When In6PSb5 [Pmm2] is calculated with DFT (PBEsol), the softest optical mode frequency at q = 0 (negative if unstable) is 31.94 1/cm, the directionally averaged lattice thermal conductivity κ_L at 300 K is 7.241 W/(m·K) and the directionally averaged lattice thermal conductivity at 300 K without isotope scattering is 7.262 W/(m·K).
When Gd3AlCrS7 [P1] (600 K) is calculated with r2SCAN meta-GGA, the phononic part of the thermal conductivity is 0.75 W/(m·K), the lattice thermal conductivity κ_pure of isotopically pure material is 0.75 W/(m·K), the polycrystalline lattice thermal conductivity (100 nm grain size) is 0.67 W/(m·K), the lattice contribution to the thermal diffusivity is 0.39 mm²/s, the C_V per unit volume is 1.92 MJ/(m³ K) and the specific-heat-weighted anharmonic phonon linewidth in percent of frequency is 6.7.